First-principles data

crystal & space group & lab value & theory & remark & result \\
\hline
CuBiTeO6 & P2/c, monoclinic & - & r²SCAN & - & energy above the convex hull 175 meV per atom; cohesive energy 3.69 eV per atom; mass density 6.59 g/cm³; ΔEf with SOC -0.794 eV per atom \\
strontium titanium trioxide (SrTiO3) & P63/mmc, hexagonal & SrTiO3 (tausonite, cubic perovskite, Pm-3m): density 5.12 g/cm³ & r²SCAN & - & energy above the convex hull 47 meV per atom; cohesive energy 6.41 eV per atom; mass density 4.94 g/cm³ \\
C11H20N2O & P21, monoclinic & - & r2SCAN+rVV10 & - & energy above the convex hull 94 meV per atom; cohesive energy 4.44 eV per atom; mass density 1.27 g/cm³ \\
TlCdCo2Cl8 & P-1 & - & r2SCAN+U+rVV10 & - & energy above the convex hull 129 meV per atom; mass density 4.00 g/cm³; ΔEf with SOC -0.969 eV per atom \\
CoCsBr3 & C2/m, monoclinic & - & r2SCAN+U+rVV10 & - & energy above the convex hull 34 meV per atom; mass density 4.23 g/cm³ \\
C12H16Cl3N8Ru & C2/c & - & r2SCAN+rVV10 & - & energy above the convex hull 185 meV per atom; cohesive energy 4.66 eV per atom; mass density 1.87 g/cm³ \\
RbPuRuO6 & Imma & - & r²SCAN & - & energy above the convex hull 63 meV per atom; cohesive energy 4.98 eV per atom; mass density 6.04 g/cm³; ΔEf with SOC -1.999 eV per atom \\
TlZrPS5 & P-1 & - & r2SCAN+rVV10 & - & energy above the convex hull 0.0 meV per atom; cohesive energy 4.35 eV per atom; mass density 4.01 g/cm³; ΔEf with SOC -0.921 eV per atom \\
AgK2Br4 & P4/mmm, tetragonal & - & r2SCAN+rVV10 & - & energy above the convex hull 33 meV per atom; cohesive energy 2.82 eV per atom; mass density 3.65 g/cm³ \\
AgCd2B2O6 & P-1, triclinic & - & r²SCAN & - & energy above the convex hull 50 meV per atom; cohesive energy 4.79 eV per atom; mass density 5.74 g/cm³ \\
RaH2SiP4O14 & P-1, triclinic & - & r²SCAN & - & energy above the convex hull 0.0 meV per atom; cohesive energy 5.33 eV per atom; mass density 3.81 g/cm³; ΔEf with SOC -2.414 eV per atom \\
C8H12O8Si & P-421c, tetragonal & - & r2SCAN+rVV10 & - & energy above the convex hull 179 meV per atom; cohesive energy 4.84 eV per atom; mass density 1.60 g/cm³ \\
trimagnesium diphosphide (Mg3P2) & P42/nmc, tetragonal & Mg3P2 (cubic, anti-Mn2O3 type, Ia-3): density 2.06 g/cm³ & r²SCAN & - & energy above the convex hull 24 meV per atom; cohesive energy 3.18 eV per atom; mass density 2.06 g/cm³ \\
C3H12N12O2 & P-1 & - & r2SCAN+rVV10 & - & energy above the convex hull 367 meV per atom; cohesive energy 3.98 eV per atom; mass density 1.65 g/cm³ \\
NdBaNaSi3O9 & P212121, orthorhombic & - & r²SCAN & 4f levels left out & energy above the convex hull 0.0 meV per atom; mass density 4.29 g/cm³ \\
TiCuLa2Se5 & Cmc21, orthorhombic & - & r²SCAN & - & energy above the convex hull 16 meV per atom; cohesive energy 4.95 eV per atom; mass density 6.17 g/cm³ \\